Calculated properties

When monolayer LaOCl stacked on monolayer BiITe is calculated with r2SCAN+rVV10 with HSE06 band edges (remark: this method failed a lab check: barrier for holes), the VBO (BiITe − LaOCl) is 2.28 eV.
When Rb2USe3 in C2/m, no. 12 is calculated with r2SCAN+rVV10, the absolute local spin moment on U including SOC is 1.92 Bohr magnetons.
We ran r2SCAN+U on Cu6AmO8Cl in Fm-3m, no. 225 and found that its Cu 3d partial density of states at the Fermi level per eV per Cu atom is 0.027, its Am 6d partial density of states at the Fermi level per eV per Am atom is 0.001, its Am 5f partial density of states at the Fermi level per eV per Am atom is 1.15, its Cl 3p partial density of states at the Fermi level per eV per Cl atom is 0.008 and its O 2p partial density of states at the Fermi level per eV per O atom is 0.13.
We ran r2SCAN+rVV10 on Sr6Bi2PN in P21/c and found that its energy above hull (E_hull) is 36 meV per atom, its atomisation energy per atom is 3.64 eV/atom, its ρ_calc is 5.07 g/cc and its ΔEf with SOC is -1.117 eV/atom.
When a substitutional Eu impurity at the In site in In6WO12 in R-3, no. 148 (at the chemical potential limit most favorable to the defect) is calculated with r2SCAN with HSE06 band edges, the charge-state -1 formation energy (EF at the VB maximum) is 4.22 eV.
We ran PBEsol with spin–orbit coupling on PtB in P-3m1, no. 164 and found that its electron-phonon interaction constant λel-ph is 0.10, its proportion of the total e-ph coupling strength λ carried by the three lowest-lying branches is 62 %, its Tc is 0.00 K, its anisotropic superconducting transition temperature is 0.00 K, its Sommerfeld constant γ including the electron-phonon factor (1 + λ) is 0.47 mJ/(K² mol of formula units) and its Fermi-level density of states g(EF) summed over spin is 0.09 per eV per atom.
When Ag2HgGeSe2S2 in Fmm2, no. 42 is calculated with r2SCAN with spin–orbit coupling (remark: The undoped crystal's own electrons and holes change the coefficient by 10 μV/K or more up to 10¹⁸ per cm³ at 300 K, up to 10¹⁹ at 600 K and up to 10²⁰ at 900 K, and the second set's often at heavier doping and lower temperature too. Those values, of which some even have their sign reversed, hang on the gap, and on giving electrons and holes the same relaxation time. r2SCAN usually makes a gap too narrow. HSE06 gives these bands a gap of 0.82 eV), the intrinsic Seebeck coefficient at 300 K is -270 uV/K, the intrinsic Seebeck coefficient at 600 K is -129 uV/K and the intrinsic Seebeck coefficient at 900 K is -94 uV/K.
We ran r2SCAN on ordered Ta0.5Nb0.5Co2B2 in Cmmm, no. 65 and found that its electronic density of states near the Fermi level (within about 0.4 eV) is 0.525 states/eV per atom, its maximum phonon frequency at Γ (simulation cell) is 648.8 cm-1 and its energy of mixing ΔE_mix (reference states: NbCo2B2 and TaCo2B2, both in space group I4/mmm) is -0.390 meV per atom.
We ran r2SCAN on CeIrSi in P2_13, no. 198 and found that its B0 is 113 GPa.
When ThB12H12 in Cc, no. 9 is calculated with r2SCAN, the average partial charge on thorium by Bader partitioning is 1.81 e, the average partial charge on boron by Bader partitioning is 0.48 e and the average partial charge on hydrogen by Bader partitioning is -0.63 e.
We ran r2SCAN+rVV10 on C14H18Br2N2S2 in P-1, no. 2 and found that its shortest C–H distance is 1.09 Å, its shortest C–N distance is 1.31 Å, its distance between nearest carbon atoms is 1.38 Å, its shortest C–S distance is 1.72 Å and its shortest C–Br distance is 1.87 Å.
When Cu3ScSe3 in R-3, no. 148 (gap: HSE06, wavelength: 589, thickness: 500) is calculated with r2SCAN, the calculated Kane energy EP of the lowest direct interband transition is 0.10 eV.
We ran r2SCAN with HSE06 band edges on AgPt deposited on a-Al2O3 (remark: a learned potential made the glass; doubtful) and found that its hole Schottky barrier is 4.01 eV.
We ran phonons at Γ and the response to a field (r2SCAN) on Ag3Sn2Si3P6 in I-43m, no. 217 (temperature: 900, bands: hse06, carriers: holes, doping: 19) and found that its static relative permittivity supplied to AMSET is 23.8 and its effective polar optical phonon energy is 18 meV.
We ran r2SCAN on Cs3ReH8 in I-42m, no. 121 and found that its energy above hull (E_hull) is 0.0 meV per atom, its atomisation energy per atom is 2.66 eV/atom, its ρ_calc is 4.82 g/cc and its ΔEf with SOC is -0.301 eV/atom.
We ran r2SCAN on La2MgPd3Zn4 in P-4m2 and found that its dip position in the reflection spectrum is 400 nm and its reflectivity at the bottom of the spectral dip is 44 %.